At the DFT-r2SCAN level, La2ZnIn2 (C2/m) shows an elastic stiffness C11 of 85.3 GPa, an elastic stiffness C12 of 38.3 GPa, an elastic stiffness C13 of 28.2 GPa, an elastic stiffness C22 of 102 GPa, an elastic stiffness C23 of 35.3 GPa and an elastic stiffness C33 of 97.8 GPa.